Computed values

Formula; Space group; System; Theory; Remark; Result; expt.
SrAgAu; No. 12; -; r2SCAN meta-GGA; -; DOS at EF with SOC 0.32 per eV per atom; -
amorphous SiO2/largely crystalline HfO2 with an oxide layer of 75% Ac and 25% Gd; -; -; r2SCAN meta-GGA; a learned potential made the glass; "threshold voltage shift -0.620 V; Δt (thickness added to the stack) 3.186 angstrom; energy relative to the crystalline oxide, normalised per cation -0.596 eV"; -
Cu2InGaS4; No. 121; -; r2SCAN meta-GGA; -; total magnetic moment per atom 0.00 Bohr magnetons per atom; -
Nb4AuIn; No. 65; -; r2SCAN meta-GGA; -; DOS at EF 0.59 per eV per atom; -
monoclinic WO3; No. 14; -; r2SCAN, of the electrons alone, at long wavelengths; -; "n 2.308; optical anisotropy Δn 0.318"; refractive index = 2.5 (single crystal, 298 K, mean of principal indices, modified Chaulnes method), size of the birefringence = 0.42 (single crystal, 298 K, maximum birefringence, modified Chaulnes method)
CuAl0.633Sc0.367O2; R-3m; random alloy; r2SCAN meta-GGA; -; ΔEf -2.36 eV atom⁻¹; -
La3PtCu3; No. 44; -; r2SCAN meta-GGA; -; "absorption cross section per unit volume of a small sphere in water from 400 to 700 nm 22 μm²/μm³; absorption cross section per unit volume of a small sphere in water from 700 to 1350 nm 5.4 μm²/μm³"; -
(001)-oriented TiPdAu3 surface; No. 8; -; r2SCAN meta-GGA; -; surface energy σ 1.59 J/m²; -
In2AlP2Sb; No. 164; -; SCAN; -; calculated energy band gap 0.00 eV; -
Ta2CoNi3; R-3m; -; PBEsol+SOC; -; DOS near EF (about ±0.4 eV) 1.214 states/eV per atom; -
MgSe; No. 194; -; r2SCAN+rVV10; -; "density ρ 4.22 g/cm^3; formation energy with respect to competing phases 6 meV/atom; crystal binding energy relative to isolated atoms 3.73 eV atom⁻¹"; "MgSe (phase not stated): cohesive energy = 662 kJ/mol (heats of formation); MgSe (rock salt, Fm-3m): density = 4.21 g/cm³"
PdPoI2; No. 11; -; r2SCAN+rVV10; -; "shortest Pd–Po bond length 2.69 angstrom; shortest Pd–I bond length 2.79 angstrom; shortest Po–I bond length 3.19 angstrom"; -